K2MnCl6 [Fm-3m] | GGA-PBE | largest site-resolved magnetic moment: 2.75 μ_B | magnetic polarization J: 0.00 T | lowest energy among non-FM spin configurations, referenced to FM: -4 meV per magnetic atom
EuTiO3Cl [C2/m] | r²SCAN (remark: the magnetic order is undecided) | largest site-resolved magnetic moment: 5.92 μ_B | magnetic polarization J: 0.76 T | lowest energy among non-FM spin configurations, referenced to FM: 0.0 meV per magnetic atom